Computed values

Sr2Pt3AgZn4 [P-4m2] by r²SCAN -> states at Fermi level with spin-orbit coupling 0.33 per eV per atom
LaYO3 [Ibca], O 1s core level by HSE -> binding energy from the valence band top 525.94 eV
Ga2 Ni1 O6 Te1 [C2/c] by HSE -> calculated least direct gap 4.04 eV, calculated band gap with spin-orbit coupling 3.92 eV
In1 Se1 [Pnnm] by HSE -> calculated smallest direct gap 1.757 eV; vs measured: In1 Se1 (rhombohedral, R3m): smallest direct gap 1.35 eV